DFT results

Ba2Na4Sn2SeS5Te2 (Cm) by HLE16 -> computed band gap 2.23 eV
KSrIrH6 (F-43m) by HSE -> computed band gap 4.58 eV
HfRuIrIn (F-43m) by HSE -> computed band gap 0.00 eV
CoMn3Ni4 (P4/mmm), +1.6% uniaxial strain along [110] by OFR2 (remark: not the ground state) -> computed band gap 0.00 eV
Rb2GeSeTe (P21/m), on the lattice of K2GeSeTe by HSE -> computed band gap 1.36 eV
BaPd2InSb (P4/nmm) by r2SCAN+rVV10 -> computed band gap 0.00 eV
CrI2 (chromium diiodide) (Cmc21) by HSE -> computed band gap 2.48 eV
BaBi4Cu3O12 (Im-3) by r²SCAN -> computed band gap 0.00 eV
YSc2InN4 (P-42m) by HSE -> computed band gap 2.82 eV
Y4ZnS3 (I4/mmm) by HSE -> computed band gap 0.00 eV
Ti3SiB (Cmcm), at 4 GPa by r²SCAN -> computed band gap 0.00 eV
C13H11NNiO6 (P-1) by r2SCAN+rVV10 -> computed band gap 2.63 eV
Ca2MgNAs (P4/mmm) by r²SCAN -> computed band gap 0.00 eV
LiMgScBr6 (P-31c) by HSE -> computed band gap 4.28 eV
PtAu2MoO6 (C2/c) by r²SCAN (remark: without spin-orbit coupling) -> computed band gap 0.05 eV
KU3O9 (Cmmm) by r2SCAN+U -> computed band gap 1.46 eV
MgScHf2N4 (Imma) by HSE -> computed band gap 0.00 eV
Ba2PuTcO6 (Fm-3m) by HSE -> computed band gap 2.71 eV
Zn4B6O13 (I-43m) by HSE -> computed band gap 5.45 eV [measured: band gap = 5.8 eV]
In7N3As3Sb (Imm2), -1.6% uniaxial strain along [001] by GGA-PBEsol -> computed band gap 0.00 eV
θ-tantalum mononitride, +4.5% shear strain between [1-100] and [11-20] by optB88-vdW -> computed band gap 0.00 eV [measured: unstrained TaN (ε, hexagonal, P-62m): band gap = 0 eV (a metal, no gap)]
MgTiPtZn (F-43m) by GGA-PBEsol -> computed band gap 0.00 eV
BiB2Se6 (P-1) by r2SCAN+rVV10 -> computed band gap 1.29 eV
beta-cobalt aluminide, +3% biaxial strain in the (111) plane, other dimensions held by MS2 -> computed band gap 0.00 eV [measured: unstrained CoAl (Pm-3m): band gap = 0 eV (metallic, no gap)]